## Th2Ni2Hg (P4/mbm), (201) surface
RPBE results
COOH adsorption energy (RPBE): -1.64 eV
HCOO adsorption energy (RPBE): -2.74 eV
E<sub>ads</sub>(COOH) − E<sub>ads</sub>(HCOO) (RPBE): 1.102 eV